Calculated properties

antiperovskite PbSr3O(211) surface (Pm-3m, No. 221) | r2SCAN (remark: on (211), N next to Sr, H to O) | energy of NH3's fragments side by side in r2SCAN: -0.14 eV
Hf3ZrC4 (Pm-3m), (100) surface | r2SCAN (remark: on the HfC side of (100), N next to Hf, H to C) | energy of NH3's fragments side by side in r2SCAN: -0.49 eV
Ni3Th3Sb4(110) surface (I-43d, No. 220) | r2SCAN (remark: on (110), nearest to Ni) | energy of NH3's fragments side by side in r2SCAN: -2.27 eV